Computed values

* B19 MoRh: vdW-DF3-opt1 lowest optical phonon at the zone centre (negative if imaginary) 75.83 cm⁻¹